DFT results

Q: What does r²SCAN+rVV10 give for Co3 Sr2 (No. 164)?
A: The formation energy relative to the convex hull is 106 meV atom⁻¹, the E_coh per atom is 3.67 eV/atom, the N(EF) is 0.60 per eV per atom, the unenhanced Sommerfeld coefficient γ is 7.05 mJ/(mol K²) and the D_calc is 4.59 g/cm³.